First-principles data

Ir1 Pd3 (space group I4/mmm, tetragonal) | PET-MAD-S 1.6 (machine-learned potential) | cell volume: 116.9 Å³ | number of formula units Z: 2
antiperovskite Sc3InN | SevenNet-l3i5 (machine-learned potential) | cell volume: 89.63 Å³ | number of formula units Z: 1
ordered Mg0.25Cd0.75Te (space group Amm2, orthorhombic) | r2SCAN+rVV10 | cell volume (16 atoms): 548.5 Å³
Cd6 Yb1 (space group I23, cubic) | r2SCAN+rVV10 | cell volume (168 atoms): 3706 Å³
Ba2H2Br3Cl (space group Pm) | DFT-r2SCAN | cell volume: 225.3 Å³ | number of atoms in the cell: 8 | volume per atom: 28.17 Å³
Ag1 Nb3 (space group Pm-3n, cubic) | DFT-r2SCAN | cell volume (8 atoms): 142.6 Å³
Li1 Se2 Tb1 (space group R-3m, rhombohedral) | DFT-r2SCAN | cell volume (hexagonal axes, 12 atoms): 280.0 Å³
Si2 Sn1 (space group P3m1, trigonal) | PET-OMAD-S (machine-learned potential) | cell volume: 146.8 Å³ | number of formula units Z: 2